compound & symmetry & functional & result \\
\hline
Zr5Si4 & P63/mcm & r²SCAN & mean Bader atomic volume of zirconium 15.1 Å^3; mean Bader atomic volume of silicon 22.5 Å^3 \\
HfNa2S4Sn & P2/m & r²SCAN & mean Bader atomic volume of sodium 9.5 Å^3; mean Bader atomic volume of hafnium 12.8 Å^3; mean Bader atomic volume of tin 20.8 Å^3; mean Bader atomic volume of sulfur 30.7 Å^3 \\
C12H10CrO6 & P21 & r2SCAN+rVV10 & mean Bader atomic volume of chromium 9.0 Å^3; mean Bader atomic volume of hydrogen 6.2 Å^3; mean Bader atomic volume of carbon 9.4 Å^3; mean Bader atomic volume of oxygen 17.4 Å^3 \\
F4RbSc & Cmcm & r²SCAN & mean Bader atomic volume of rubidium 26.6 Å^3; mean Bader atomic volume of scandium 8.3 Å^3; mean Bader atomic volume of fluorine 17.1 Å^3 \\